DFT results

HfRhNiCu [Pmmm, orthorhombic] / DFT (r2SCAN) / longest distance from Cu to its first shell of neighbours 2.771 Å